## Fr2LiYbCl6 in Fm-3m
r2SCAN+rVV10 results
energy above hull (E_hull): 0.0 meV per atom
ρ: 4.94 g/cm3
formation enthalpy with spin-orbit coupling: -2.406 eV atom⁻¹

## Sr3NiTa2O9 in P-3m1
r2SCAN+U results
energy above hull (E_hull): 0.0 meV per atom
ρ: 7.17 g/cm3
formation enthalpy with spin-orbit coupling: -3.139 eV atom⁻¹

## PbCrIO6 in P312
r²SCAN results
energy above hull (E_hull): 62 meV per atom
cohesive energy: 3.93 eV atom⁻¹
ρ: 6.40 g/cm3
formation enthalpy with spin-orbit coupling: -1.141 eV atom⁻¹

## K3BaPu2O9 in Cm
r²SCAN results
energy above hull (E_hull): 77 meV per atom
cohesive energy: 4.93 eV atom⁻¹
ρ: 5.75 g/cm3
formation enthalpy with spin-orbit coupling: -2.555 eV atom⁻¹

## KMgPO4·6H2O in Pmn21
r2SCAN+rVV10 results
energy above hull (E_hull): 0.0 meV per atom
cohesive energy: 4.07 eV atom⁻¹
ρ: 1.94 g/cm3

## FeBr3 in R-3
r2SCAN+U+rVV10 results
energy above hull (E_hull): 0.0 meV per atom
ρ: 4.47 g/cm3
expt.: density = 4.5 g/cm³ (hexagonal)

## Cs2WOCl5 in I4mm
r2SCAN+U+rVV10 results
energy above hull (E_hull): 0.0 meV per atom
ρ: 4.13 g/cm3